| Crystal | Space group | Case | Functional | Result |
|---|---|---|---|---|
| Sr2CoInO5 | Cmc21 | at 300 K | r²SCAN+U | κ-weighted median phonon group velocity for transport along the least conductive direction 2.2 km/s; median τ of heat-carrying phonons along the direction of lowest κ 9.8 ps |
| CrVS3 | P21/m | at 600 K | DFT (r2SCAN) | κ-weighted median phonon group velocity for transport along the least conductive direction 2.2 km/s; median τ of heat-carrying phonons along the direction of lowest κ 12 ps |
| SrSc2O4 | Pnma | at 600 K | DFT (r2SCAN) | v$_{median}$ of heat carriers along the axis of largest κ 2.6 km/s; median phonon lifetime (heat-carrying modes, κ$_{max}$ direction) 1.6 ps |
| Sr$_2$FeCrAsO$_3$ | #129 | at 300 kelvin | DFT (r2SCAN) | v$_{median}$ of heat carriers along the axis of largest κ 2.1 km/s; median phonon lifetime (heat-carrying modes, κ$_{max}$ direction) 11 ps |
| CaBe$_2$N$_2$ | #140 | at 300 kelvin | DFT (r2SCAN) | κ-weighted median phonon group velocity for transport along the least conductive direction 2.6 km/s; median τ of heat-carrying phonons along the direction of lowest κ 3.3 ps |
| BiSe2 | C2/m | at 300 K | r²SCAN+rVV10 | v$_{median}$ of heat carriers along the axis of largest κ 1.1 km/s; median phonon lifetime (heat-carrying modes, κ$_{max}$ direction) 8.6 ps |
| SrMg3(CO3)4 | R32 | at 600 K | DFT (r2SCAN) | median v$_g$ (heat carriers) 2.6 km/s |
| SrGa2Se4 | Cccm | at 600 K | r²SCAN+rVV10 | κ-weighted median phonon group velocity for transport along the least conductive direction 1.4 km/s; median τ of heat-carrying phonons along the direction of lowest κ 7.9 ps |